1. TiSnO4 in Cm, electrons: HSE06 + SOC highest power factor over relaxation time (300 K) 4.4 ×10¹⁰ W/(m K² s), highest power factor over relaxation time (600 K) 12 ×10¹⁰ W/(m K² s), highest power factor over relaxation time (900 K) 17 ×10¹⁰ W/(m K² s)
2. BeP2 in P41212, electrons: r2SCAN + SOC highest power factor over relaxation time (300 K) 8.1 ×10¹⁰ W/(m K² s), highest power factor over relaxation time (600 K) 17 ×10¹⁰ W/(m K² s), highest power factor over relaxation time (900 K) 28 ×10¹⁰ W/(m K² s)
3. Ag2GeSiTe4 in Fmm2, #42, hole-type charge carriers: r2SCAN + SOC (remark: The undoped crystal's own electrons and holes change the coefficient by 10 μV/K or more up to 10¹⁸ per cm³ at 300 K, up to 10¹⁹ at 600 K and up to 10²⁰ at 900 K, and the second set's often at heavier doping and lower temperature too. Those values, of which some even have their sign reversed, hang on the gap, and on giving electrons and holes the same relaxation time. r2SCAN usually makes a gap too narrow. HSE06 gives these bands a gap of 0.41 eV) highest power factor over relaxation time (with a coefficient of at least 100 microvolt per K, 300 K) 5.4 ×10¹⁰ W/(m K² s), highest power factor over relaxation time (with a coefficient of at least 100 microvolt per K, 600 K) 28 ×10¹⁰ W/(m K² s)
4. AuLa2P2O in C2/m, #12, n-type carriers: HSE06 + SOC highest power factor over relaxation time (300 K) 12 ×10¹⁰ W/(m K² s), highest power factor over relaxation time (600 K) 30 ×10¹⁰ W/(m K² s), highest power factor over relaxation time (900 K) 42 ×10¹⁰ W/(m K² s)